DFT-r2SCAN predicts that K2Ga2Ti3O10 in R3 has a cell volume V (hexagonal axes) of 618.6 Å³ and a number of atoms in the cell of 51.
DFT-HSE06 predicts that rhombohedral MgCdS2 in No. 160 has a unit cell volume (hexagonal axes, 24 atoms) of 578.1 Å³.
DFT-r2SCAN predicts that orthorhombic W3MoC4 in No. 44 has a volume of the conventional unit cell of 166.4 Å³, a number of formula units Z of 2 and a volume per atom of 10.40 Å³.
MACE-MPA-0 (machine-learned potential) gives rhombohedral Cr2AlNbSe6 in No. 146 a unit cell volume (hexagonal axes, Z = 3) of 633.1 Å³.
PET-MAD-S 1.6 (machine-learned potential) predicts that orthorhombic Li2HgSiSe2Te2 in No. 42 has a unit cell volume of 873.3 Å³, a number of formula units Z of 4 and a volume per atom of 27.29 Å³.
DFT-PBEsol predicts that YFeIn5 in P4/mmm (remark: not the ground state) has a conventional cell volume (7 atoms) of 151.4 Å³.
r2SCAN+rVV10 predicts that monoclinic Tc2O3Br4 in No. 12 has a conventional cell volume (Z = 2) of 399.4 Å³ and a volume per atom of 22.19 Å³.
DFT-r2SCAN predicts that Ba2AgAu4Sb3 in P-4m2 has a cell volume of 260.4 Å³ and a number of atoms in the cell of 10.
DFT-r2SCAN gives L12 trititanium aluminide in No. 221 a volume of the unit cell of 66.00 Å³ and a number of atoms in the cell of 4.
DFT-PBEsol predicts that orthorhombic CaY2Au2AgIn3 in No. 38 has a unit cell volume (18 atoms) of 403.0 Å³.
DFT-r2SCAN gives FeCo5Ga6 in Immm a unit cell volume (24 atoms) of 282.2 Å³ and a volume per atom of 11.76 Å³.
PET-OMAD-S (machine-learned potential) gives In2Sn in C2/m (remark: doubtful: it relaxed to a cell whose proportions differ from the given one's by over 8%) a conventional cell volume of 310.9 Å³, a number of atoms in the cell of 12 and a volume per atom of 25.90 Å³.
SOGGA predicts that ScTiMo4 in F-43m has a unit-cell volume (Z = 4) of 406.6 Å³.
DFT-r2SCAN gives cubic indium monotelluride (InTe) in No. 225 a unit-cell volume (Z = 4) of 241.8 Å³.
MACE-MPA-0 (machine-learned potential) predicts that trigonal Ni2CuAl3 in No. 156 has a unit-cell volume of 78.72 Å³ and a number of formula units Z of 1.
PET-OMat-S (machine-learned potential) predicts that Fe4Pd5 in I4/mmm has a cell volume V of 252.8 Å³ and a number of formula units Z of 2.
PET-OMat-S (machine-learned potential) predicts that orthorhombic TiIr in No. 63 has a unit-cell volume of 241.3 Å³, a number of formula units Z of 8 and a volume per atom of 15.08 Å³.
MACE-MPA-0 (machine-learned potential) predicts that Ag4Al3 in I4mm has a unit cell volume (Z = 2) of 237.0 Å³.
DFT-r2SCAN predicts that trigonal cadmium iodate (Cd(IO3)2) in No. 143 has a unit cell volume of 431.5 Å³ and a number of formula units Z of 3.
PET-OMat-S (machine-learned potential) gives orthorhombic Rh2CdHg3 in No. 65 a unit-cell volume of 224.7 Å³ and a number of atoms in the cell of 12.
PET-OMAD-S (machine-learned potential) gives rhombohedral Nb2AlC in No. 166 a unit-cell volume (hexagonal axes, Z = 3) of 173.8 Å³.
DFT-PBE gives claudetite (arsenic(III) oxide) a volume of the unit cell (Z = 4) of 379.2 Å³ and a volume per atom of 18.96 Å³.
r2SCAN+U+rVV10 predicts that hexagonal Mn2Sn2O5 in No. 194 has a unit cell volume of 253.4 Å³ and a number of atoms in the cell of 18.
DFT-PBEsol gives hexagonal KAu2In3 in No. 191 a unit cell volume of 149.6 Å³ and a number of atoms in the cell of 6.
DFT-PBEsol gives orthorhombic silver metagermanate (Ag2GeO3) in No. 44 a unit-cell volume of 168.7 Å³ and a number of formula units Z of 2.
GFN1-xTB (tight binding) gives SnSi3 in P3m1 a cell volume (4 atoms) of 96.50 Å³.
PET-OMat-S (machine-learned potential) predicts that tetragonal CrCo7 in No. 123 has a volume of the conventional unit cell (Z = 1) of 86.67 Å³ and a volume per atom of 10.83 Å³.
MACE-MPA-0 (machine-learned potential) gives orthorhombic Zr6MnAu in No. 47 a volume of the unit cell (8 atoms) of 167.3 Å³ and a volume per atom of 20.91 Å³.
DFT (LDA) predicts that Re2SSe3 in P3m1 (remark: doubtful: it relaxed to a cell whose proportions differ from the given one's by over 8%) has a cell volume of 107.8 Å³, a number of atoms in the cell of 6 and a volume per atom of 17.96 Å³.
PET-OMat-S (machine-learned potential) predicts that tetragonal InGaN2 in No. 115 has a conventional cell volume of 55.25 Å³, a number of formula units Z of 1 and a volume per atom of 13.81 Å³.
DFT-PBE predicts that Ba2SrTi3O9 in P4mm has a cell volume (Z = 1) of 195.1 Å³.
PET-OMat-S (machine-learned potential) gives wurtzite-stannite CZGS a unit cell volume (16 atoms) of 304.6 Å³.